We ran PET-OMat-S (machine-learned potential) on TiSr2GeO6 (space group Fm-3m, cubic) (remark: without LO-TO splitting) and found that its highest-frequency Γ mode without LO–TO splitting is 778 1/cm.